## 2H-WS2
PBEsol, with the gap widened to HSE06's results
optical dielectric constant ε∞ with the gap opened to match HSE06: 10.1
static permittivity εs (HSE06-corrected band gap): 10.2